Within PBEsol, VAu5 (space group P4/mmm) (remark: not the ground state; doubtful) is found to have a mean density of states in a window of roughly ±0.2 eV centred on EF of 0.644 states/eV per atom, a Hill shear modulus of 34.61 GPa, a Hill-averaged Young's modulus of 97.59 GPa, an elastic tensor component C11 of 227.0 GPa, an elastic tensor component C12 of 147.8 GPa and an elastic tensor component C13 of 166.0 GPa.